Simulation summary

Within r2SCAN+rVV10, La3GaP (C2/m) is found to have a total spin moment of 0.00 μB/formula unit.
Co1 Ge2 Mn1 Y1 (I-4m2, No. 119) was studied in r²SCAN (remark: other calculations of this phase find no net moment), where its total spin moment equals 3.56 μB/formula unit.
CdCr2GeO6 (R3) was studied in r²SCAN (remark: another spin order may be lower), where its total spin moment equals 6.0 μB/formula unit.
Sn2SeCl2 (P-3m1) was studied in r2SCAN+rVV10, where its total spin moment equals 0.00 μB/formula unit.
Fe1 Mn1 Ru4 V2 (I4/mmm, No. 139) was studied in r2SCAN+rVV10 (remark: another spin order may be lower), where its total spin moment equals 7.94 μB/formula unit.
CoPd3 (P4/mmm) was studied in HSE, where its total spin moment equals 2.97 μB/formula unit.
Within GGA-PBEsol, MgZr8 (I4/mmm) is found to have a total spin moment of 0.00 μB/formula unit.
YZrCu2 (P4/mmm) was studied in r²SCAN, where its total spin moment equals 0.00 μB/formula unit.
Ga2 O5 Se1 (P-1, No. 2) was studied in r2SCAN+rVV10, where its total spin moment equals 0.00 μB/formula unit.
Within r2SCAN+rVV10, As1 Cs1 F4 (C2, No. 5) is found to have a total spin moment of 0.00 μB/formula unit.
Within vdW-DF-cx, Al1 Co1 Ni1 (P3m1, No. 156) (remark: another spin order may be lower) is found to have a total spin moment of 1.71 μB/formula unit.
Cr3 Ir5 (I4/mmm, No. 139) was studied in r²SCAN, where its total spin moment equals 0.00 μB/formula unit.
Cr1 O4 Ta1 (Pmc2_1, No. 26) was studied in r2SCAN+U (remark: the magnetic order is undecided), where its total spin moment equals 3.0 μB/formula unit.
Within r2SCAN+D4, rutile CoF2 (remark: in its own antiferromagnetic order) is found to have a total spin moment of 0.00 μB/formula unit.
Al1 Ga2 Li3 O6 (C2/m, No. 12) was studied in r²SCAN, where its total spin moment equals 0.00 μB/formula unit.
Within r2SCAN+rVV10, HfSe3 (P21/m) is found to have a total spin moment of 0.00 μB/formula unit.